Computed values

Cu1 Ga1 O6 Sn2 [R3] | DFT (r2SCAN) | unit cell volume (hexagonal axes): 339.0 Å³ | number of formula units Z: 3
Co1 In1 Sc3 [P6_3/mmc] | DFT (PBEsol) | unit cell volume (Z = 2): 202.7 Å³
Cd3 In2 O6 [R3m] | SevenNet-l3i5 (machine-learned potential) | unit cell volume (hexagonal axes, Z = 3): 514.7 Å³
Cu6 Ta1 W1 [P-6m2] | PET-OMat-S (machine-learned potential) | unit cell volume (Z = 1): 105.4 Å³